DFT results

When Cd3ZnS4 (space group Cmmm) (on the lattice of Cd3ZnSe4) is calculated with AM05, the calculated direct band gap is 0.363 eV.

We ran PBE0@PBE on InAl2P2As (space group I-4m2) and found that its calculated direct band gap is 3.155 eV.

We ran HSE06@PBE on sphalerite ZnSe (+2% biaxial strain parallel to (001)) and found that its calculated direct band gap is 2.206 eV. In experiments on ZnSe (F-43m), the band gap is 2.7 eV (p-type).

We ran PBEsol on cubic BaCl2 (at 4 GPa) and found that its calculated direct band gap is 5.496 eV.

We ran GW (G0W0@PBE) on B1 LiF (+0.5% biaxial strain parallel to (111)) and found that its calculated direct band gap is 13.43 eV. In experiments on unstrained LiF (Fm-3m), the band gap is 14.2 eV (bulk).

We ran PBE on monoclinic Ga2Al2SiO8 (space group C2/m, #12) (+0.8% biaxial strain parallel to (001)) and found that its calculated direct band gap is 3.093 eV.

We ran HSE06 on Ga4TeSeS2 (space group P3m1) and found that its calculated direct band gap is 0.842 eV.

We ran PBEsol on trigonal GaAl2P2Sb (space group P3m1, #156) (under uniaxial strain of +3% in the [0001] direction, other dimensions fixed) (remark: doubtful: the gap is so narrow that the bands may be crossed or inverted) and found that its calculated direct band gap is 0.408 eV.

We ran LDA on rhombohedral RbBiS2 (space group R-3m, #166) and found that its calculated direct band gap is 1.624 eV.

When delafossite CuRhO2 (space group R-3m, #166) (+1.6% biaxial strain parallel to (0001)) is calculated with HSE06, the calculated direct band gap is 3.051 eV.

When cubic K3LiO2 (space group Pn-3m, #224) (at 8 GPa) is calculated with HSE06, the calculated direct band gap is 3.458 eV.

When rhombohedral InAl3Sb4 (space group R3m, #160) is calculated with B3LYP, the calculated direct band gap is 1.819 eV.